Simulation summary

We ran r²SCAN+U on trigonal nickel tantalum oxide (Ni<sub>4</sub>Ta<sub>2</sub>O<sub>9</sub>) [P-3c1] (T/K = 300) and found that its cubic forces at classical thermal displacements percent of harmonic is 16, its four phonon percent of heat carrying phonons scattering is 5 and its tunnelling percent of conductivity is 5.